Calculated properties

Na₄BaCu₃F₁₂ (Im3̄, no. 204) was studied in r2SCAN+U, where its E above hull equals 31 meV atom⁻¹ and its crystal density equals 4.17 g/cm^3.
CsMgNiCl₆ (C2, no. 5) was studied in r2SCAN+U+rVV10, where its E above hull equals 121 meV atom⁻¹ and its crystal density equals 2.74 g/cm^3.
Within r2SCAN+U, CoMnGaO₄ (P4₁22, no. 91) is found to have an E above hull of 65 meV atom⁻¹ and a crystal density of 5.71 g/cm^3.
Within r2SCAN+rVV10, C₁₇H₁₈N₂S₂ (P1̄, no. 2) is found to have an E above hull of 151 meV atom⁻¹, a cohesive energy E_c of 4.88 eV per atom and a crystal density of 1.37 g/cm^3.
K2CdSeS (P21/m) was studied in r2SCAN+rVV10, where its E above hull equals 48 meV atom⁻¹, its cohesive energy E_c equals 2.92 eV per atom and its crystal density equals 3.33 g/cm^3.
Sc7BCl12 (R3) was studied in r2SCAN meta-GGA, where its E above hull equals 0.0 meV atom⁻¹, its cohesive energy E_c equals 4.64 eV per atom and its crystal density equals 2.83 g/cm^3.
KErSnI₆ (P312, no. 149) was studied in r2SCAN+rVV10 (remark: 4f levels left out), where its E above hull equals 19 meV atom⁻¹, its crystal density equals 4.56 g/cm^3 and its formation energy with SOC equals -1.226 eV per atom.
TlNiSO₄ (P2₁/m, no. 11) was studied in r2SCAN+U, where its E above hull equals 172 meV atom⁻¹, its crystal density equals 5.38 g/cm^3 and its formation energy with SOC equals -1.218 eV per atom.
Within r2SCAN+U, KMgPuBr₆ (P3̄1c, no. 163) is found to have an E above hull of 21 meV atom⁻¹ and a crystal density of 4.07 g/cm^3.
KTe2F9 (P-1) was studied in r2SCAN+rVV10, where its E above hull equals 0.0 meV atom⁻¹, its cohesive energy E_c equals 3.63 eV per atom, its crystal density equals 4.21 g/cm^3 and its formation energy with SOC equals -2.464 eV per atom.
Within r2SCAN meta-GGA, Na₂RhNpSe₄ (P2/m, no. 10) is found to have an E above hull of 98 meV atom⁻¹, a cohesive energy E_c of 3.98 eV per atom, a crystal density of 6.27 g/cm^3 and a formation energy with SOC of -1.194 eV per atom.
As measured, ScVO2(SeO3)2 (P21/c) has a density of 3.938 g/cm³ (α, calculated from X-ray cell). Within r2SCAN meta-GGA, ScVO2(SeO3)2 (P21/c) is found to have an E above hull of 7 meV atom⁻¹, a cohesive energy E_c of 4.99 eV per atom and a crystal density of 3.60 g/cm^3.
Within r2SCAN+rVV10, RaEuBr4 (C2/c) is found to have an E above hull of 51 meV atom⁻¹, a cohesive energy E_c of 4.04 eV per atom, a crystal density of 5.46 g/cm^3 and a formation energy with SOC of -2.362 eV per atom.
Within r2SCAN+rVV10, PaNI (R-3m) is found to have an E above hull of 0.0 meV atom⁻¹, a cohesive energy E_c of 6.13 eV per atom, a crystal density of 8.46 g/cm^3 and a formation energy with SOC of -1.771 eV per atom.
Within r2SCAN+rVV10, Rb₂LiAlAs₂ (Ibam, no. 72) is found to have an E above hull of 0.0 meV atom⁻¹, a cohesive energy E_c of 2.97 eV per atom and a crystal density of 3.73 g/cm^3.
Within r2SCAN meta-GGA, Rb₂CuHgF₆ (I4/mmm, no. 139) is found to have an E above hull of 0.0 meV atom⁻¹, a cohesive energy E_c of 3.39 eV per atom, a crystal density of 5.58 g/cm^3 and a formation energy with SOC of -2.275 eV per atom.